Calculated properties

1. trigonal KCaVCl6 in #163: HSE06 hybrid DFT theoretical electronic band gap 3.0 eV